Task: estimate the QSGW result for the strontium selenide SrSe3 in #41.
Answer: QSGW direct band gap 2.01 eV